Computed values

Calculations on Ca6N3H2Br in #164 with r2SCAN meta-GGA yield a m*_DOS (electrons) of 2.2 m₀, an effective DOS N_c (T = 300 K) of 8.3e+19 cm^-3, an energy distance from the lowest conduction band to the next of 0.18 eV, a hole effective mass m_p* of 7.3 m₀, a density of states effective mass of holes of 27 m₀ and an effective valence band density of states (300 K) of 3.5e+21 cm^-3.
Calculations on TlNbCl6 in C2/c with r²SCAN+rVV10 yield a m*_DOS (electrons) of 1.7 m₀, an effective DOS N_c (T = 300 K) of 5.8e+19 cm^-3, an energy distance from the lowest conduction band to the next of 0.12 eV, a hole effective mass m_p* of 5.8 m₀, a density of states effective mass of holes of 14 m₀ and an effective valence band density of states (300 K) of 1.3e+21 cm^-3.
Calculations on Ca2US4 in #55 with r2SCAN meta-GGA yield a m*_DOS (electrons) of 2.8 m₀, an effective DOS N_c (T = 300 K) of 1.2e+20 cm^-3, a CB1–CB2 separation within the CBM spin channel of 0.00 eV, an energy of the opposite-spin conduction band minimum above the CBM of 0.85 eV, a hole effective mass m_p* of 3.2 m₀ and a density of states effective mass of holes of 4.4 m₀.
With r²SCAN+rVV10, we obtain for K2La2SnS6 in C2/m a m*_DOS (electrons) of 2.0 m₀, an effective DOS N_c (T = 300 K) of 7.1e+19 cm^-3, an energy distance from the lowest conduction band to the next of 1.56 eV, a hole effective mass m_p* of 2.5 m₀, a density of states effective mass of holes of 5.1 m₀ and an effective valence band density of states (300 K) of 2.9e+20 cm^-3.